1. half-Heusler IrZrAs (space group F4̄3m, cubic): r2SCAN single-crystal elastic constant C11 246 GPa, single-crystal elastic constant C12 132 GPa, single-crystal elastic constant C44 76.1 GPa
2. Cu₅CaP₂ (space group Immm, orthorhombic): r2SCAN single-crystal elastic constant C11 171 GPa, single-crystal elastic constant C12 64.0 GPa, single-crystal elastic constant C13 76.5 GPa, single-crystal elastic constant C22 240 GPa, single-crystal elastic constant C23 68.7 GPa, single-crystal elastic constant C33 201 GPa
3. In₄Ba₅ (space group C2/m, monoclinic): r2SCAN single-crystal elastic constant C11 28.9 GPa, single-crystal elastic constant C12 23.1 GPa, single-crystal elastic constant C13 5.9 GPa, single-crystal elastic constant C22 43.9 GPa, single-crystal elastic constant C23 9.1 GPa, single-crystal elastic constant C33 41.7 GPa
4. Ta₃TiCa₃N₈ (space group R3̄m, rhombohedral): r2SCAN single-crystal elastic constant C11 437 GPa, single-crystal elastic constant C12 97.4 GPa, single-crystal elastic constant C13 78.8 GPa, single-crystal elastic constant C33 342 GPa, single-crystal elastic constant C44 112 GPa, single-crystal elastic constant C14 -17.3 GPa
5. U₃O₈ (space group Ama2, orthorhombic): r2SCAN+U single-crystal elastic constant C44 22.0 GPa, single-crystal elastic constant C55 30.2 GPa, single-crystal elastic constant C66 25.5 GPa
6. TiFe₂Ca₃O₈ (space group P2₁, monoclinic): r2SCAN+U and HSE06 single-crystal elastic constant C11 254 GPa, single-crystal elastic constant C12 104 GPa, single-crystal elastic constant C13 120 GPa, single-crystal elastic constant C22 247 GPa, single-crystal elastic constant C23 98.7 GPa, single-crystal elastic constant C33 226 GPa
7. FePdCu (space group C2/m): r2SCAN single-crystal elastic constant C46 13.9 GPa
8. C₆H₆AgNO₄ (space group P2₁/c, monoclinic): r2SCAN+rVV10 single-crystal elastic constant C11 26.8 GPa, single-crystal elastic constant C12 17.0 GPa, single-crystal elastic constant C13 18.9 GPa, single-crystal elastic constant C22 73.8 GPa, single-crystal elastic constant C23 34.9 GPa, single-crystal elastic constant C33 42.2 GPa
9. C₁₄H₈N₆Ni₂ (space group C2/c, monoclinic): r2SCAN+rVV10 single-crystal elastic constant C44 9.0 GPa, single-crystal elastic constant C55 28.6 GPa, single-crystal elastic constant C66 13.2 GPa, single-crystal elastic constant C15 -15.9 GPa, single-crystal elastic constant C25 -1.6 GPa, single-crystal elastic constant C35 -8.7 GPa
10. AuAsTe (space group Cm, monoclinic): r2SCAN+rVV10 single-crystal elastic constant C11 110 GPa, single-crystal elastic constant C12 4.3 GPa, single-crystal elastic constant C13 39.5 GPa, single-crystal elastic constant C22 85.6 GPa, single-crystal elastic constant C23 6.4 GPa, single-crystal elastic constant C33 82.1 GPa
11. W₂BaO₆ (space group C2/m, monoclinic): r2SCAN+U single-crystal elastic constant C44 32.1 GPa, single-crystal elastic constant C55 30.8 GPa, single-crystal elastic constant C66 44.7 GPa, single-crystal elastic constant C15 -15.9 GPa, single-crystal elastic constant C25 10.7 GPa, single-crystal elastic constant C35 1.4 GPa
12. TaWSe4 (space group Pm): r2SCAN+rVV10 single-crystal elastic constant C44 14.9 GPa, single-crystal elastic constant C55 14.4 GPa, single-crystal elastic constant C66 71.1 GPa, single-crystal elastic constant C15 -3.5 GPa, single-crystal elastic constant C25 3.3 GPa, single-crystal elastic constant C35 0.2 GPa
13. La6P3TeSe2 (space group C2/m): r2SCAN+rVV10 single-crystal elastic constant C11 163 GPa, single-crystal elastic constant C12 25.3 GPa, single-crystal elastic constant C13 31.0 GPa, single-crystal elastic constant C22 127 GPa, single-crystal elastic constant C23 69.6 GPa, single-crystal elastic constant C33 120 GPa
14. PtCo₂ (space group Pnma, orthorhombic): r2SCAN single-crystal elastic constant C44 134 GPa, single-crystal elastic constant C55 50.0 GPa, single-crystal elastic constant C66 152 GPa
15. Pt₂NaSe₃ (space group P6₃mc, hexagonal): r2SCAN single-crystal elastic constant C11 96.2 GPa, single-crystal elastic constant C12 35.6 GPa, single-crystal elastic constant C13 21.1 GPa, single-crystal elastic constant C33 34.1 GPa, single-crystal elastic constant C44 9.0 GPa
16. ZnP3O9 (space group Cc): r2SCAN single-crystal elastic constant C11 87.2 GPa, single-crystal elastic constant C12 26.3 GPa, single-crystal elastic constant C13 15.1 GPa, single-crystal elastic constant C22 85.7 GPa, single-crystal elastic constant C23 27.9 GPa, single-crystal elastic constant C33 65.7 GPa
17. Ir₂Mg₂SrB (space group P4/mmm, tetragonal): r2SCAN single-crystal elastic constant C11 277 GPa, single-crystal elastic constant C12 67.2 GPa, single-crystal elastic constant C13 34.7 GPa, single-crystal elastic constant C33 105 GPa, single-crystal elastic constant C44 46.7 GPa, single-crystal elastic constant C66 63.4 GPa
18. BaSr2Ga2Ge2 (space group Immm): r2SCAN single-crystal elastic constant C11 103 GPa, single-crystal elastic constant C12 16.6 GPa, single-crystal elastic constant C13 18.6 GPa, single-crystal elastic constant C22 83.4 GPa, single-crystal elastic constant C23 25.2 GPa, single-crystal elastic constant C33 88.8 GPa
19. Ga₅Mn₆ (space group P6₃/mmc, hexagonal): r2SCAN single-crystal elastic constant C11 172 GPa, single-crystal elastic constant C12 48.7 GPa, single-crystal elastic constant C13 33.8 GPa, single-crystal elastic constant C33 173 GPa, single-crystal elastic constant C44 60.1 GPa
20. Ti₂CaO₅ (space group Cmcm, orthorhombic): r2SCAN single-crystal elastic constant C44 101 GPa, single-crystal elastic constant C55 47.2 GPa, single-crystal elastic constant C66 32.6 GPa
21. Ga₂Ti₆N (space group P4/mmm, tetragonal): r2SCAN single-crystal elastic constant C11 207 GPa, single-crystal elastic constant C12 122 GPa, single-crystal elastic constant C13 110 GPa, single-crystal elastic constant C33 184 GPa, single-crystal elastic constant C44 87.2 GPa, single-crystal elastic constant C66 66.6 GPa
22. Mo₈V (space group I4/mmm, tetragonal): r2SCAN single-crystal elastic constant C11 482 GPa, single-crystal elastic constant C12 156 GPa, single-crystal elastic constant C13 155 GPa, single-crystal elastic constant C33 483 GPa, single-crystal elastic constant C44 99.1 GPa, single-crystal elastic constant C66 99.0 GPa
23. InZn₇Y₂ (space group P4̄m2, tetragonal): r2SCAN single-crystal elastic constant C11 126 GPa, single-crystal elastic constant C12 52.1 GPa, single-crystal elastic constant C13 66.4 GPa, single-crystal elastic constant C33 121 GPa, single-crystal elastic constant C44 46.3 GPa, single-crystal elastic constant C66 39.4 GPa
24. AlGaNiO₄ (space group Imma, orthorhombic): r2SCAN+U single-crystal elastic constant C11 360 GPa, single-crystal elastic constant C12 106 GPa, single-crystal elastic constant C13 179 GPa, single-crystal elastic constant C22 386 GPa, single-crystal elastic constant C23 160 GPa, single-crystal elastic constant C33 332 GPa